Computed values

- MoCr2YO6 (R3): r2SCAN+U unit-cell volume (hexagonal axes) 335.4 Å³, number of formula units Z 3
- NbTa2C3 (P-3m1): MACE-MPA-0 (machine-learned potential) volume of the unit cell (Z = 1) 67.64 Å³, volume per atom 11.27 Å³
- GaZr3N (Cmcm): GGA-PBEsol conventional cell volume 334.5 Å³, number of formula units Z 4
- InPt2Hf2Sb (I-42d): vdW-DF-cx unit cell volume 510.7 Å³, number of atoms in the cell 24
- LiFeAs (P-62m): r²SCAN cell volume 136.9 Å³, number of formula units Z 3
- WSnTe4 (P-6m2): rev-vdW-DF2 unit cell volume 169.7 Å³, number of formula units Z 1
- LiCuO (Cmme): MACE-MPA-0 (machine-learned potential) unit cell volume (12 atoms) 155.9 Å³
- PtCuF6 (R-3): PET-OMat-S (machine-learned potential) volume of the conventional unit cell (hexagonal axes) 307.2 Å³, number of atoms in the cell 24